Calculated properties

Na [#229]; BLYP; cell volume: 74.42 Å³; number of atoms in the cell: 2
CrPtRbF7 [#63]; PBE+U; cell volume: 626.8 Å³; number of atoms in the cell: 40
Ni2PaSi2 [#139]; r²SCAN; cell volume (10 atoms): 147.9 Å³
C12H12N2O2 [#14]; r²SCAN+rVV10; cell volume (56 atoms): 472.6 Å³
cubic TaKO3; CHGNet 0.3.0 (machine-learned potential); cell volume: 65.38 Å³; number of formula units Z: 1
Rh3YC [#221]; r²SCAN; cell volume: 71.50 Å³; number of atoms in the cell: 5
Ni6VTa [#25]; r²SCAN; cell volume: 91.86 Å³; number of formula units Z: 1; volume per atom: 11.48 Å³
InGa3Se4 [Cm]; PET-OMat-S+D3(BJ) (machine-learned potential); cell volume: 411.2 Å³; number of formula units Z: 2
Zn3SSe2 [Cc]; r²SCAN; cell volume (Z = 4): 518.9 Å³
TiMgLu2O6 [#14]; r²SCAN; cell volume: 218.8 Å³; number of formula units Z: 2; volume per atom: 10.94 Å³
ordered Cd0.5Zn0.5GeAs2 [#82]; r²SCAN; cell volume (16 atoms): 382.6 Å³
L12 Fe3Ni [Pm-3m]; GGA-PBEsol; cell volume (Z = 1): 42.04 Å³
Pt3FeCa2Ge4 [#115]; r²SCAN; cell volume (Z = 1): 184.8 Å³
CuRuNb [#194]; r²SCAN; cell volume (Z = 2): 85.62 Å³; volume per atom: 14.27 Å³
HgCdC4N4Se4 [#82]; MACE-MPA-0 (machine-learned potential); cell volume: 717.4 Å³; number of formula units Z: 2
TcWLi2O6 [#146]; r²SCAN+U; cell volume (hexagonal axes): 303.0 Å³; number of formula units Z: 3